We ran G₀W₀@r²SCAN on MgBe<sub>3</sub> (Pm-3m) (start: r²SCAN) and found that its G0W0 electron lifetime at 2 eV is 7.7 fs, its electron IMFP at 2 eV (G0W0) is 8.1 nm, its inelastic lifetime τ of 2 eV holes in the G0W0 approximation is 7.3 fs, its inelastic mean free path (IMFP) of 2 eV holes from G₀W₀ is 8.7 nm and its electron IMFP at 5 eV (G0W0) is 2.4 nm.
We ran G₀W₀@r²SCAN on YZrN<sub>2</sub> (R-3m) and found that its G0W0 electron lifetime at 2 eV is 6.1 fs, its electron IMFP at 2 eV (G0W0) is 4.4 nm, its electron IMFP at 5 eV (G0W0) is 1.3 nm, its inelastic lifetime τ of 2 eV holes in the G0W0 approximation is 5.5 fs and its inelastic mean free path (IMFP) of 2 eV holes from G₀W₀ is 3.9 nm.